compound; space group; functional; result
Ag3CuBr8; No. 166; DFT (PBEsol); "unit cell volume (hexagonal axes) 875.1 Å³; number of atoms in the cell 36"
Sr2CdGe2OS6; P-421m; r2SCAN+rVV10; volume of the conventional unit cell (Z = 2) 572.6 Å³
GaTi4SbO12; P2/m; r2SCANh; unit cell volume (18 atoms) 189.7 Å³
RhAsTe; No. 198; BEEF-vdW; conventional cell volume (12 atoms) 247.6 Å³
Sc6FeSb2; P-62m; MACE-MPA-0 (machine-learned potential); unit cell volume (9 atoms) 198.4 Å³
Ag2ZnGa; No. 225; DFT (r2SCAN); "unit cell volume (16 atoms) 257.9 Å³; volume per atom 16.12 Å³"
CrB-type NbB; Cmcm; DFT (r2SCAN); unit cell volume (Z = 4) 91.36 Å³
C12H6MnN2O4; C2/c; r2SCAN+rVV10; "unit-cell volume 1158 Å³; number of formula units Z 4; volume per atom 11.58 Å³"
Mn4Sb2O9; No. 158; r2SCAN+U; "unit-cell volume 351.0 Å³; number of atoms in the cell 30"
AgMnRuBr6; No. 149; r2SCAN+U+rVV10; "unit cell volume 240.7 Å³; number of formula units Z 1"
VSi2C3; No. 8; DFT (PBEsol); volume of the conventional unit cell (24 atoms) 259.0 Å³
Y2CuAu; No. 38; DFT (r2SCAN); cell volume (8 atoms) 182.4 Å³
Ti; Fm-3m; GFN1-xTB (tight binding); "unit-cell volume 73.47 Å³; number of atoms in the cell 4"
Pd5Pt5Cu2; No. 12; DFT (r2SCAN); "cell volume V 349.0 Å³; number of formula units Z 2"
ordered Mg0.5Cd0.5Se; No. 122; DFT (PBEsol); unit cell volume (16 atoms) 434.3 Å³
layered perovskite Sr2MoO4; No. 139; PET-MAD-S 1.6 (machine-learned potential); conventional cell volume (14 atoms) 196.1 Å³
Sr2AgAuBi2; P-6m2; PET-OMat-S (machine-learned potential); "unit cell volume 184.6 Å³; number of formula units Z 1; volume per atom 30.76 Å³"
GaTaO4; No. 30; DFT (r2SCAN); "volume of the unit cell 127.6 Å³; number of formula units Z 2; volume per atom 10.63 Å³"
AgTaF6; R-3m; DFT (PBEsol); "cell volume (hexagonal axes) 339.4 Å³; number of formula units Z 3; volume per atom 14.14 Å³"
MgO; No. 166; DFT (PBEsol); cell volume V (hexagonal axes, 48 atoms) 452.9 Å³
Sc2Te2ClI; P3m1; PBE+D3(BJ); "conventional cell volume 177.3 Å³; number of formula units Z 1"
TaNiP; No. 194; DFT (PBEsol); unit-cell volume (6 atoms) 78.56 Å³
TaInS2; No. 187; hybrid DFT (HSE06); unit cell volume (4 atoms) 83.22 Å³
Mn3Ni9In3Al; No. 221; DFT (r2SCAN); "cell volume 208.2 Å³; number of formula units Z 1"